- fluorite-type CoSi2: HSE06 unit cell volume (Z = 4) 148.1 Å³
- rhombohedral Al2N7Sc5 (R-3m): PET-OMat-S (machine-learned potential) unit cell volume (hexagonal axes) 447.3 Å³, number of formula units Z 3, volume per atom 10.65 Å³
- tetragonal BiNbO6Sr2 (I4/m): PBE unit cell volume 302.2 Å³, number of atoms in the cell 20, volume per atom 15.11 Å³
- orthorhombic GeSiSn3 (Imma): r2SCAN unit cell volume 586.5 Å³, number of formula units Z 4
- rhombohedral Au3BrS (R3m): vdW-DF3-opt2 unit cell volume (hexagonal axes) 379.5 Å³, number of atoms in the cell 15, volume per atom 25.30 Å³
- Al4AsPSb2 (Pm): PBE unit cell volume 207.1 Å³, number of formula units Z 1
- monoclinic Be2P3SbSn2 (C2): HSE06 unit cell volume 344.1 Å³, number of formula units Z 2, volume per atom 21.51 Å³
- rhombohedral Pt3Se8 (R-3): HSE06 unit cell volume (hexagonal axes, 33 atoms) 683.5 Å³, volume per atom 20.71 Å³
- monoclinic Ge4Hf2Zr3 (P21/c): r2SCAN unit cell volume (18 atoms) 343.1 Å³, volume per atom 19.06 Å³
- triclinic Nb3S4 (P-1): r2SCAN+rVV10 unit cell volume (14 atoms) 248.6 Å³, volume per atom 17.76 Å³
- Cs2Pb2Cl3I2Br (Pmmm): PBEsol unit cell volume (10 atoms) 407.6 Å³, volume per atom 40.76 Å³
- C40 Si2V (P6422): vdW-DF-cx unit cell volume (Z = 3) 113.3 Å³, volume per atom 12.59 Å³
- monoclinic BaS2Sn (P21/c): PBEsol unit cell volume 449.0 Å³, number of formula units Z 4
- triclinic AgCuSSiTe3Zn (P1): r2SCAN unit cell volume 205.8 Å³, number of formula units Z 1
- monoclinic Ge3Te6Tm2 (C2): r2SCAN+rVV10 unit cell volume (22 atoms) 667.3 Å³, volume per atom 30.33 Å³
- tetragonal B2InLa2Rh5 (P4/mbm): r2SCAN unit cell volume 316.8 Å³, number of formula units Z 2
- tetragonal AgAlZn2 (I-4m2): r2SCAN+SOC unit cell volume 123.4 Å³, number of atoms in the cell 8, volume per atom 15.43 Å³
- Sc3ZrCu2 (P4mm): r2SCAN unit cell volume (6 atoms) 116.9 Å³, volume per atom 19.49 Å³
- triclinic BrF3RbSb (P-1): r2SCAN unit cell volume 270.4 Å³, number of atoms in the cell 12
- orthorhombic Cl8F3HLa4 (Imm2): HSE06+D3 unit cell volume (32 atoms) 774.7 Å³, volume per atom 24.21 Å³
- monoclinic CaLi2O4Ti (Pc): r2SCAN+U unit cell volume (Z = 2) 200.0 Å³, volume per atom 12.50 Å³
- AgInZrTe3 (P21/m): r2SCAN unit cell volume 361.4 Å³, number of formula units Z 2
- trigonal Cd2S3SeZn2 (P3m1): PBEsol unit cell volume 182.0 Å³, number of formula units Z 1
- wurtzite AlN: r2SCAN+rVV10 unit cell volume (4 atoms) 41.42 Å³, volume per atom 10.35 Å³